According to r2SCAN meta-GGA, Hf2Cr3Co in C2/m has a magnitude of ms(Hf) with SOC of 0.18 μB, a magnitude of ms(Cr) with SOC of 2.14 μB, a magnitude of ms(Co) with SOC of 1.11 μB and a total spin magnetic moment with spin-orbit coupling of 2.64 μB per formula unit.

According to r²SCAN+rVV10, Br3IOs in Cc, monoclinic has a magnitude of ms(Os) with SOC of 0.86 μB and a magnitude of ms(I) with SOC of 0.11 μB.

According to r2SCAN meta-GGA, CuO8P2Te in P21/m, monoclinic has a magnitude of ms(Cu) with SOC of 0.70 μB.

At the r2SCAN meta-GGA level, Ca2Ir2Zn in C2/c, monoclinic shows a magnitude of ms(Ir) with SOC of 0.21 μB and a total spin magnetic moment with spin-orbit coupling of 0.43 μB per formula unit.

According to r²SCAN+rVV10, Cl8KNpSn2 in P-1, triclinic has a magnitude of ms(Np) with SOC of 3.56 μB and a total spin magnetic moment with spin-orbit coupling of 3.88 μB per formula unit.

According to r²SCAN+rVV10, Na3Ba2NpSe6 in C2/m has a magnitude of ms(Np) with SOC of 2.43 μB.

At the r²SCAN+rVV10 level, Fr5O6Pu in C2/m, monoclinic shows a magnitude of ms(Pu) with SOC of 1.10 μB and a total spin magnetic moment with spin-orbit coupling of 0.96 μB per formula unit.

At the r2SCAN meta-GGA level, MoNbTaV in F-43m, cubic shows a magnitude of ms(V) with SOC of 1.46 μB.

According to r²SCAN+U, ordered Sr2FeW0.2Mo0.8O6 in P-1, triclinic has a magnitude of ms(Mo) with SOC of 0.46 μB.

According to r²SCAN+rVV10, MnTe4V in P2/m, monoclinic has a magnitude of ms(Mn) with SOC of 3.56 μB, a magnitude of ms(V) with SOC of 1.80 μB, a magnitude of ms(Te) with SOC of 0.16 μB and a total spin magnetic moment with spin-orbit coupling of 4.68 μB per formula unit.

According to r2SCAN meta-GGA, NiPt4 in I4/m, tetragonal has a magnitude of ms(Ni) with SOC of 1.01 μB, a magnitude of ms(Pt) with SOC of 0.32 μB and a total spin magnetic moment with spin-orbit coupling of 2.17 μB per formula unit.

According to r2SCAN meta-GGA, K5AmO5 in C2/m has a magnitude of ms(Am) with SOC of 3.78 μB.